Computed values

We ran GFN1-xTB (tight binding) on Ge3Si2 (R-3m) and found that its unit cell volume (hexagonal axes) is 700.4 Å³, its number of formula units Z is 6 and its volume per atom is 23.35 Å³.